Computed values

Within DFT-HSE06, triclinic Zn₃V₄(PO₄)₆ (P-1, no. 2) is found to have a theoretical min. direct gap of 3.28 eV. monoclinic Gd(CN₂)Cl (P2₁/m, no. 11) was studied in DFT-HSE06, where its theoretical min. direct gap equals 4.95 eV. Within DFT-r2SCAN, tetragonal intermetallic Nb₄Co₅Bi₅ (I-4, no. 82) is found to have a theoretical min. direct gap of 1.26 eV and a theoretical Eg (with SOC) of 1.03 eV. Within DFT-HSE06, monoclinic CaS₃O₁₀ (P2₁/c, no. 14) is found to have a theoretical min. direct gap of 7.28 eV and a theoretical Eg (with SOC) of 7.28 eV. Within DFT-HSE06, Be3WN4 (Pmn21) is found to have a theoretical min. direct gap of 4.48 eV, a theoretical Eg (with SOC) of 4.09 eV and a theoretical spin-orbit-corrected direct band-gap energy of 4.41 eV. CsCl-type CsBr (Pm-3m, no. 221) was studied in DFT-r2SCAN, where its theoretical min. direct gap equals 5.16 eV. In experiments on it, the band gap is 7.3 eV (CsCl type, mostly low-temperature values). monoclinic CsTi₂(PO₃F)₂(PO₄)F₂ (P2/c, no. 13) was studied in DFT-HSE06, where its theoretical min. direct gap equals 4.66 eV and its theoretical Eg (with SOC) equals 4.66 eV. monoclinic cesium gold fluoride Cs₂AuF₆ (C2/m, no. 12) was studied in DFT-HSE06, where its theoretical min. direct gap equals 2.65 eV and its theoretical Eg (with SOC) equals 2.57 eV.